Simulation summary

Y2NiCu3Ge4 (P-4m2); DFT (r2SCAN); formation energy relative to the convex hull: 56 meV per atom; cohesive energy per atom: 4.55 eV atom⁻¹; D(E_F): 0.38 per eV per atom; bare electronic specific heat coefficient γ: 8.9 mJ/(mol K²); crystallographic density D_x: 7.20 g/cc
KAg3Au2 (P6/mmm); r2SCAN, harmonic; ratio of the frequencies just above and just below the lowest phonon gap in r2SCAN (1 for a gapless spectrum): 1; r2SCAN zero-point vibrational energy: 18.6 meV per atom; phonon entropy at 298 K calculated with r2SCAN: 277.8 J/(mol K)
BaRh2Ge2 (I4/mmm); DFT (r2SCAN); phonon entropy S_ph(50 K): 22.0 J/(mol K); phonon entropy S_ph(100 K): 64.5 J/(mol K); phonon entropy S_ph(200 K): 132.5 J/(mol K); phonon entropy S_ph(298 K): 178.5 J/(mol K); phonon entropy S_ph(600 K): 263.0 J/(mol K); phonon entropy S_ph(1000 K): 326.0 J/(mol K)
TiTaCrRh (F-43m); DFT (r2SCAN); formation energy relative to the convex hull: 95 meV per atom; cohesive energy per atom: 5.72 eV atom⁻¹; D(E_F): 0.28 per eV per atom; bare electronic specific heat coefficient γ: 2.68 mJ/(mol K²); crystallographic density D_x: 10.85 g/cc; formation energy with SOC: -0.334 eV atom⁻¹
Cu4S3O (I-42m); PBEsol+DMFT; electronic specific-heat coefficient γ: 5.904 mJ/(mol K²)
LaCu3O4 (Pm-3n); DFT (r2SCAN); isochoric heat capacity C_V at T = 50 K: 32.0 J/(mol K); isochoric heat capacity C_V at T = 100 K: 84.8 J/(mol K); isochoric heat capacity C_V at T = 200 K: 147.2 J/(mol K); isochoric heat capacity C_V at T = 298 K: 172.0 J/(mol K); isochoric heat capacity C_V at T = 600 K: 192.0 J/(mol K); isochoric heat capacity C_V at T = 1000 K: 196.8 J/(mol K)
RuIrO4 (Cmmm), +2% uniaxial strain along [010]; PBEsol+DMFT; electronic specific-heat coefficient γ: 12.768 mJ/(mol K²)
SmCoGe (P4/nmm); PBEsol+DMFT; electronic specific-heat coefficient γ: 10.068 mJ/(mol K²)
CuMnTiS4 (Imma); DFT (r2SCAN); formation energy relative to the convex hull: 3 meV per atom; cohesive energy per atom: 4.45 eV atom⁻¹; D(E_F): 0.27 per eV per atom; bare electronic specific heat coefficient γ: 4.41 mJ/(mol K²); crystallographic density D_x: 3.94 g/cc
SrTiO3 (P2_1/m); DFT (r2SCAN); phonon entropy S_ph(50 K): 8.0 J/(mol K); phonon entropy S_ph(100 K): 29.0 J/(mol K); phonon entropy S_ph(200 K): 71.0 J/(mol K); phonon entropy S_ph(298 K): 106.0 J/(mol K); phonon entropy S_ph(600 K): 181.0 J/(mol K); phonon entropy S_ph(1000 K): 242.0 J/(mol K); vs experiment: SrTiO3 (Pm-3m): standard entropy = 108.37 J/(mol K) (298 K)
MgIn9Ga2 (P4/mmm); DFT (r2SCAN); cohesive energy per atom: 2.40 eV atom⁻¹; D(E_F): 0.37 per eV per atom; bare electronic specific heat coefficient γ: 10.4 mJ/(mol K²); crystallographic density D_x: 6.82 g/cc
CdGe2O5 (P-1); DFT (r2SCAN); phonon entropy S_ph(50 K): 10.4 J/(mol K); phonon entropy S_ph(100 K): 38.4 J/(mol K); phonon entropy S_ph(200 K): 98.4 J/(mol K); phonon entropy S_ph(298 K): 151.2 J/(mol K); phonon entropy S_ph(600 K): 267.2 J/(mol K); phonon entropy S_ph(1000 K): 364.0 J/(mol K)
Mg2Pt2Ge (C2/c); DFT (r2SCAN); formation energy relative to the convex hull: 9 meV per atom; cohesive energy per atom: 4.48 eV atom⁻¹; D(E_F): 0.36 per eV per atom; bare electronic specific heat coefficient γ: 4.25 mJ/(mol K²); crystallographic density D_x: 9.73 g/cc; formation energy with SOC: -0.722 eV atom⁻¹
TiBeGe (P6_3/mmc); r2SCAN, harmonic; ratio of the frequencies just above and just below the lowest phonon gap in r2SCAN (1 for a gapless spectrum): 1.96; r2SCAN zero-point vibrational energy: 58.3 meV per atom; phonon entropy at 298 K calculated with r2SCAN: 64.8 J/(mol K)
CuNiO2 (C2/m); PBEsol+DMFT; electronic specific-heat coefficient γ: 35.772 mJ/(mol K²)
ordered LaMg0.5Zn0.5 (P4/mmm); DFT (r2SCAN); formation energy relative to the convex hull: 0.0 meV per atom; cohesive energy per atom: 2.99 eV atom⁻¹; D(E_F): 0.84 per eV per atom; bare electronic specific heat coefficient γ: 3.96 mJ/(mol K²); crystallographic density D_x: 5.29 g/cc